When tetragonal SmNiB3C (I-42m, No. 121) is calculated with r²SCAN (remark: 4f moments left out), the total magnetic moment per atom is 0.00 μB/atom.
We ran r2SCAN+rVV10 with HSE06 band edges on a vacant molybdenum site (Va_Mo) in orthorhombic ordered W0.5Mo0.5S2 (Cmm2, No. 35) (in the growth environment that most promotes this defect) (remark: further charges may be stable) and found that its defect formation energy at the valence band maximum (q = +1) is 4.10 eV, its defect formation energy at the valence band maximum (q = 0) is 3.88 eV, its defect formation energy at the valence band maximum (q = -1) is 4.28 eV, its defect formation energy at the valence band maximum (q = -2) is 5.17 eV, its defect formation energy at the valence band maximum (q = -3) is 6.54 eV and its defect formation energy at the valence band maximum (q = -4) is 8.36 eV.
We ran r²SCAN on monoclinic AgCuAlGaSe2Te2 (C2, No. 5) (1:1 superlattice) and found that its electron band mass is 0.12 m₀.
We ran r²SCAN on a Schottky pair in BaO (rock-salt) (remark: not checked against measurements) and found that its unbound formation energy (fully charged constituents) is 2.98 eV.
When Mn(SO4)2·2H2O (P-1) is calculated with r2SCAN+U+rVV10, the Mn-site Vzz is 1.66 ×10²¹ V/m², the quadrupole asymmetry parameter for manganese is 0.81, the absolute value of the nuclear quadrupole coupling constant of manganese is 13.2 MHz and the highest zero-field quadrupole resonance frequency of the Mn nuclei is 3.61 MHz.
When rhombohedral TaS2 (R-3m, No. 166) ((0001) plane strained biaxially by -2.4%) is calculated with r2SCAN+D3(BJ), the lowest zone-center optical phonon frequency (negative if imaginary) is 235.4 cm-1.
When orthorhombic HgCdBe3Se5 (C222_1, No. 20) is calculated with r²SCAN, the enthalpy of formation is -0.72 eV/atom.
We ran r2SCAN+rVV10 on a TbAs(100) [Fm-3m]/AuSn(10-11) [P6_3/mmc] stack and found that its separation work is 1.21 J m-2, its minimum interfacial distance is 2.46 Å and its contact potential Vc is -0.601 eV.